When CdMgS2 in No. 156 (at 300 K) is calculated with DFT-r2SCAN, the lattice thermal conductivity (κ_l) along [100] is 15 W/m·K, the κ_L,b is 15 W/m·K and the c-axis lattice thermal conductivity is 11 W/m·K.
We ran DFT-r2SCAN on Al2Fe in No. 70 (at 300 K) and found that its lattice thermal conductivity (κ_l) along [100] is 15 W/m·K, its κ_L,b is 15 W/m·K and its c-axis lattice thermal conductivity is 16 W/m·K.